* fergusonite gadolinium niobate, at 600 K: DFT-r2SCAN median mean free path of heat-carrying phonons 7.1 nm, κ-weighted median phonon speed 2.8 km/s, median lifetime of heat-carrying phonons 2.2 ps
* X2 phase yttrium orthosilicate, at 600 K: DFT-r2SCAN median mean free path of heat-carrying phonons 11 nm, κ-weighted median phonon speed 3.1 km/s, median lifetime of heat-carrying phonons 3.2 ps
* NbO8ScSi2 (space group I-4m2), at 600 K: DFT-r2SCAN median mean free path of heat-carrying phonons 16 nm, κ-weighted median phonon speed 4.5 km/s, median lifetime of heat-carrying phonons 3.1 ps
* pyrite-type CdS2, at 300 K: DFT-r2SCAN median mean free path of heat-carrying phonons 53 nm, κ-weighted median phonon speed 2.3 km/s, median lifetime of heat-carrying phonons 22 ps
* F7NbSr (space group P2_1/m), at 300 K: DFT-r2SCAN median mean free path of heat-carrying phonons 2.6 nm, κ-weighted median phonon speed 2.1 km/s, median lifetime of heat-carrying phonons 1.4 ps
* AsInSe (space group Pnma), at 300 K: r²SCAN+rVV10 median mean free path of heat-carrying phonons 49 nm, κ-weighted median phonon speed 1.7 km/s, median lifetime of heat-carrying phonons 28 ps
* Ca2MgN2 (space group P2_1/c), at 600 K: DFT-r2SCAN median mean free path of heat-carrying phonons 24 nm, κ-weighted median phonon speed 4.2 km/s, median lifetime of heat-carrying phonons 5.1 ps
* GaIrLaO6 (space group P-31c), at 300 K: DFT-r2SCAN median mean free path of heat-carrying phonons 15 nm, κ-weighted median phonon speed 2.6 km/s, median lifetime of heat-carrying phonons 6.0 ps
* FeGe2MgO6 (space group C2/c), at 300 K: r²SCAN+U median mean free path of heat-carrying phonons 72 nm, κ-weighted median phonon speed 3.5 km/s, median lifetime of heat-carrying phonons 18 ps
* CuHfKS3 (space group Cmcm), at 300 K: DFT-r2SCAN median mean free path of heat-carrying phonons 16 nm, κ-weighted median phonon speed 2.3 km/s, median lifetime of heat-carrying phonons 7.1 ps
* magnesium metasilicate (MgSiO3) (space group Pbcn), at 300 K: DFT-r2SCAN median mean free path of heat-carrying phonons 11 nm, κ-weighted median phonon speed 3.9 km/s, median lifetime of heat-carrying phonons 2.8 ps
* minrecordite C2CaO6Zn, at 300 K: DFT-r2SCAN median mean free path of heat-carrying phonons 15 nm, κ-weighted median phonon speed 3.4 km/s, median lifetime of heat-carrying phonons 3.6 ps